DFT results

## monoclinic Sr<sub>3</sub>Si<sub>4</sub>P<sub>6</sub> (P2<sub>1</sub>/m), (011) face, Sr-terminated, with Sr and SiP<sub>2</sub> beneath, from the bulk band edges
DFT-r2SCAN results
surface electron affinity: 3.1 eV

## SbNiF6 (R-3), at 3 GPa
DFT-PBEsol results
mean density of states in a window of roughly ±0.2 eV centred on E<sub>F</sub>: 0.315 states/eV per atom
spin polarization ratio near the Fermi energy: -71.05 %
highest spin moment of any atom: 1.486 Bohr magnetons

## a-Ti<sub>0.8</sub>Sc<sub>0.2</sub>O<sub>1.9</sub> in contact with InAs
r2SCAN with hybrid band edges results
remark: a learned potential made the glass; this method failed its lab check
conduction band offset (Ti<sub>0.8</sub>Sc<sub>0.2</sub>O<sub>1.9</sub> relative to InAs): 2.13 eV
valence band offset (InAs relative to Ti<sub>0.8</sub>Sc<sub>0.2</sub>O<sub>1.9</sub>): 2.405 eV

## Bi3Te2Cl10 (P-1)
r2SCAN+rVV10 shifted to the HSE06 gap results
index of refraction at 33° to the b-axis for a wavelength of 589 nm: 1.55
n(589 nm) at 42° from the a axis: 2.25
refractive index at 589 nm at 20° to the c axis: 2.57

## tetragonal Cu<sub>2</sub>ZnSiSe<sub>4</sub> (I-4)
DFT-r2SCAN results
energy above the convex hull: 0.0 meV atom⁻¹
cohesive energy of the solid: 3.50 eV per atom
ρ: 5.27 g/cm^3
measured: Cu2ZnSiSe4 (orthorhombic, Pmn21): density = 5.25 g/cm³ (calculated from lattice parameters)

## CuScGeSe3 (Cmcm)
r2SCAN shifted to the HSE06 gap results
calculated onset–gap separation (E<sub>onset</sub> − E<sub>gap</sub>): 0.88 eV
absorption threshold for vertical transitions at α = 10 μm⁻¹: 2.10 eV
direct optical absorption coefficient α at λ = 589 nm: 10 per μm
photovoltaic efficiency limit of a 0.5 μm film from direct optical transitions: 11.4 %

## monoclinic La<sub>2</sub>SiO<sub>5</sub>, lanthanum-site zirconium (Zr<sub>La</sub>), 4e position (0.01, 0.12, 0.23), grown under conditions most conducive to this defect
r2SCAN with HSE06 band edges results
formation energy at the VBM for charge state +1: -3.21 eV
formation energy at the VBM for charge state 0: 2.05 eV
formation energy at the VBM for charge state -1: 7.65 eV
formation energy at the VBM for charge state -2: 13.47 eV
formation energy at the VBM for charge state -3: 19.85 eV

## α-V<sub>2</sub>O<sub>5</sub> (Pmmn)
r2SCAN+rVV10 results
VB1–VB2 splitting: 0.00 eV

## Pd<sub>3</sub>Sn/N-terminated diamond(100) Schottky contact
DFT-r2SCAN results
interfacial energy: 4.35 J/m^2

## tetragonal La<sub>3</sub>PdZn<sub>2</sub> (P4/mmm)
DFT-r2SCAN results
density of electronic states at ε<sub>F</sub>: 0.77 per eV per atom

## WAs2 (C2/m), Sn substituting for W, 16.7% Sn
DFT-r2SCAN results
a-axis length: 9.320 angstrom
lattice parameter b: 3.492 angstrom
cell parameter along the c axis: 7.722 angstrom
average distance from the dopant site to its 11 nearest neighbors: 2.984 angstrom
change in average atomic volume: 5.726 %

## monoclinic LaV<sub>3</sub>O<sub>9</sub> (P2<sub>1</sub>/m)
r2SCAN+D4 results
largest longitudinal-mode acousto-optic figure of merit: 15.16 10⁻¹⁵ s³/kg
maximum Brillouin figure of merit n⁷p²/(ρv): 488.8 10⁻⁹ m² s/kg
pressure coefficient of the mean refractive index: 13.61 10⁻³ per GPa

## LiFeSi2O6 (P21/c), at 300 K
r2SCAN+U results
κ<sub>lat</sub> (a axis): 3.4 W/(m·K)
lattice thermal conductivity along the b axis: 4.3 W/(m·K)
lattice thermal conductivity along the c axis: 6.6 W/(m·K)

## hexagonal Bi<sub>2</sub>Ge<sub>3</sub>O<sub>9</sub> (P6<sub>3</sub>/m)
HSE06+D3 results
calculated bandgap energy: 4.6 eV

## orthorhombic ScNiSi<sub>2</sub> (Cmcm)
DFT-r2SCAN results
zz component of the Sc electric-field-gradient tensor in its principal axis system: 2.51 ×10²¹ V/m²
η<sub>Q</sub>(Sc): 0.25
size of the Sc NMR quadrupolar coupling C<sub>Q</sub>: 13.4 MHz
highest Sc NQR frequency: 2.85 MHz
zz component of the Ni electric-field-gradient tensor in its principal axis system: -0.80 ×10²¹ V/m²
η<sub>Q</sub>(Ni): 0.09

## C20H18Br4Cl2I2N2O2 (P-1)
r2SCAN+rVV10 results
average net Bader charge per C atom: 0.24 e
average net Bader charge per H atom: 0.10 e
average net Bader charge per O atom: -1.17 e
average net Bader charge per N atom: -1.33 e
average net Bader charge per I atom: -0.60 e
average net Bader charge per Br atom: 0.01 e

## Ag4HfTe4 (I-42m), at 300 K
r2SCAN+rVV10 results
phonon thermal conductivity (κ<sub>ph</sub>): 0.80 W/(m·K)
lattice thermal conductivity κ<sub>pure</sub> of isotopically pure material: 0.80 W/(m·K)
κ<sub>lat</sub> (grain size 100 nm): 0.50 W/(m·K)
lattice heat diffusivity: 0.58 mm²/s
C<sub>V</sub>: 1.36 MJ/(m³ K)
anharmonic phonon linewidth as a percentage of phonon frequency (weighted by heat capacity): 5.6

## Sc3Hf4ZrN8 (R-3m)
DFT-r2SCAN results
remark: metallic, and in good metals electrons carry most of the heat
K/μ: 1.36
longitudinal sound velocity: 7.25 km/s
shear-wave speed c<sub>s</sub>: 4.42 km/s
mean sound speed: 4.88 km/s
θ<sub>D</sub>: 643 K
amorphous limit of the lattice thermal conductivity: 1.8 W/(m·K)

## Y2GaP (Cmcm)
DFT-r2SCAN results
modulus of elasticity in shear: 50.6 GPa
E: 125 GPa
Poisson's coefficient ν: 0.24
ρ: 4.90 g/cm^3
incompressibility K: 78.8 GPa
universal anisotropy factor A<sub>U</sub>: 0.40

## trigonal CsEu(SO<sub>4</sub>)<sub>2</sub> (P-3)
DFT-r2SCAN results
size of the S NMR quadrupolar coupling C<sub>Q</sub>: 4.61 MHz
highest S NQR frequency: 2.31 MHz

## trigonal Cd<sub>6</sub>Zn<sub>2</sub>SSe<sub>7</sub> (P3m1), biaxial ε<sub>∥</sub> = +4.5%, (0001) plane
DFT-r2SCAN results
mean atomic volume: 28 Å3/atom

## monoclinic SrNiSn (C2/m)
DFT-r2SCAN results
reflectivity at 450 nm: 37 %
reflectivity at 550 nm: 43 %
reflectivity at 633 nm: 49 %
reflectivity at 650 nm: 48 %

## monoclinic Tl<sub>2</sub>SrNpS<sub>4</sub> (P2/m)
r2SCAN+rVV10 results
a-axis electron effective mass: 2.4 m_0
conduction-band effective mass along b: 2.6 m_0

## Fr2HCl (R-3m)
r2SCAN+rVV10 results
energy above the convex hull: 30 meV atom⁻¹
ρ: 5.21 g/cm^3
formation enthalpy with spin-orbit coupling: -1.219 eV per atom